Calculated properties

With r2SCAN, we obtain for RhPt2Cu8 intermetallic in C2/m an energy above the convex hull of 52 meV atom⁻¹, an atomisation energy per atom of 4.43 eV/atom, an electronic density of states at the Fermi level N(E_F) of 0.36 per eV per atom, a band-structure Sommerfeld coefficient γ_band of 9.2 mJ/(mol K²), a density of 12.11 g/cc and a formation energy with SOC of -0.061 eV/atom. Calculations on Fe0.67Mo0.1Al0.08B0.15 metallic glass with r2SCAN (remark: a learned potential made the glass) yield a S_vib(300 K) of 3.18 k_B per atom and a zero-point vibrational energy of 45.4 meV atom⁻¹. With r2SCAN, we obtain for scheelite SrWO4 a constant-volume heat capacity at 50 K of 27.6 J/(mol K), a constant-volume heat capacity at 100 K of 60.6 J/(mol K), a constant-volume heat capacity at 200 K of 96.0 J/(mol K), a constant-volume heat capacity at 298 K of 114.0 J/(mol K), a constant-volume heat capacity at 600 K of 136.8 J/(mol K) and a constant-volume heat capacity at 1000 K of 144.6 J/(mol K). Experimentally, it has a heat capacity of 31.413 cal/(mol K) (298 K). With r2SCAN, we obtain for ScMn6Ge6 (scandium manganese germanide) in P6/mmm a vibrational entropy at 50 K of 20 J/(mol K), a vibrational entropy at 100 K of 96 J/(mol K), a vibrational entropy at 200 K of 254 J/(mol K), a vibrational entropy at 298 K of 368 J/(mol K), a vibrational entropy at 600 K of 584 J/(mol K) and a vibrational entropy at 1000 K of 748 J/(mol K).